First-principles data

r2SCAN gives hexagonal Sc6IrAs2 [P-62m] an EFG Vzz (As) of 0.26 ×10²¹ V/m², an arsenic electric field gradient (EFG) asymmetry parameter of 0.00, a magnitude of the As quadrupole coupling constant of 1.95 MHz and a highest As NQR frequency of 0.973 MHz. HSE06 predicts that orthorhombic Fr3MnO4 [Imm2] has a theoretical minimum vertical gap between the valence and conduction bands of 3.80 eV and a bandgap calculated with spin–orbit coupling (SOC) of 3.75 eV. r2SCAN+rVV10 shifted to the HSE06 gap predicts that monoclinic BaAgNbSe4 [P21/m] has a long-wavelength refractive index of 2.70, an optical dielectric constant of 7.27, a n(589 nm) of 3.18, an optical birefringence (λ → ∞) of 0.162, a birefringence at 589 nm of 0.317 and a direct optical absorption onset E_onset at 1 μm⁻¹ of 2.19 eV. r2SCAN+U gives trigonal AlCrUO6 [P-31c] a magnetization of 0.36 T. HSE06 gives the (01-12) surface plane of rhombohedral GaAl7O12 [R-3] (terminated by half a plane of O, with 4 O and GaAl3 beneath, from the bulk band edges) a surface ionisation energy of 9.70 eV. r2SCAN + SOC predicts that Cd5TeS4 [R3m] (remark: The undoped crystal's own electrons and holes change the coefficient by 10 μV/K or more up to 10¹⁹ per cm³ at 300 K, up to 10¹⁹ at 600 K and up to 10²⁰ at 900 K, and the second set's often at heavier doping and lower temperature too. Those values, of which some even have their sign reversed, hang on the gap, and on giving electrons and holes the same relaxation time. r2SCAN can close a real gap. HSE06 gives these bands a gap of 0.31 eV) has a thermoelectric power of the undoped crystal at 600 K with density-of-states scattering of -88 uV/K and a thermoelectric power of the undoped crystal at 900 K with density-of-states scattering of -86 uV/K. HSE06 gives monoclinic Li4Ni3SnO8 [C2/m] a maximum absolute local magnetic moment on Ni (atomic-sphere integration) of 1.70 μ_B and a maximum absolute local magnetic moment on O (atomic-sphere integration) of 0.16 μ_B. r2SCAN+rVV10 predicts that rhombohedral SrGe2As2 [R-3m] has a solar absorptivity of the opaque material of 52 %, a T_vis of a 10 nm film of 22 %, a spectral extent of optical hyperbolicity of 0.00 eV and a mean interband ε″ (800–2500 nm) of 9.4. r2SCAN predicts that monoclinic AlGa3PAsSb2 [Pm] has an E_form of -0.33 eV/atom. r2SCAN+rVV10 shifted to the HSE06 gap gives tetragonal K7O2Cl3 [I4/mmm] a refractive index at 589 nm (E ⊥ c) of 1.62 and a RI at 589 nm (along c) of 1.63. r2SCAN gives rhombohedral Hf3TiN3 [R3m] an E_form of -1.61 eV/atom. r2SCAN predicts that rhombohedral Na4Er3BiS8 [R-3m] has an electron mass m* in the basal (ab) plane of 0.63 m0 and a conduction-band effective mass along c of 0.88 m0. r2SCAN+rVV10 gives Fm-3m Pt(110) on R3c Ag3AsS3(11-20) (remark: this method failed a lab check: work of separation) an interface separation energy of 2.13 J m⁻². r2SCAN gives orthorhombic La4Ni3Sn [Pmm2] a mean interband ε″ (800–2500 nm) of 34. r2SCAN predicts that hexagonal Hf4AuC2Sb [P-6m2] has a bulk modulus of 160 GPa. r2SCAN predicts that orthorhombic BaB4O7 (barium tetraborate) [Pmn21] has a Ba RMS displacement per axis at 298 K of 0.068 angstrom, a B RMS displacement per axis at 298 K of 0.059 angstrom and an O RMS displacement per axis at 298 K of 0.063 angstrom.